| compound | symmetry | functional | harmonic heat capacity at 298 K by a learned potential [J/(mol K)] |
|---|---|---|---|
| Mg2WSe4 | Cm | PET-MAD, harmonic, at constant volume, on a structure that the potential relaxed and DFT didn't | 163.8 |
| AuCa4Sb3 | Cc, no. 9 | PET-MAD, harmonic, at constant volume, on a structure that the potential relaxed and DFT didn't | 192.8 |
| Zn4CdO5 | Cmc2_1, no. 36 | a learned potential, harmonic, at constant volume, without any electrons' part, on a structure that the potential relaxed and DFT didn't | 199 |
| Na3Li2Cu3Ti4O12 | C2/m | a learned potential, harmonic, at constant volume, without any electrons' part, on a structure that the potential relaxed and DFT didn't | 461 |
| Rh4GeSb3 | Pm, no. 6 | a learned potential, harmonic, at constant volume, without any electrons' part, on a structure that the potential relaxed and DFT didn't | 188.8 |
| MgGa2Se2S2 | R-3m | a learned potential, harmonic, at constant volume, on a structure that the potential relaxed and DFT didn't | 158.9 |
| HfMoO5 | P-1 | PET-MAD, harmonic, at constant volume, on a structure that the potential relaxed and DFT didn't | 130.2 |
| Y5C3P | Pbam, no. 55 | PET-MAD, harmonic, at constant volume, on a structure that the potential relaxed and DFT didn't | 198.0 |
| Nb3N4 | Cmcm | PET-MAD, harmonic, at constant volume, on a structure that the potential relaxed and DFT didn't | 130.9 |
| NbGaSbO5 | P-1, no. 2 | PET-MAD, harmonic, at constant volume, on a structure that the potential relaxed and DFT didn't | 154.4 |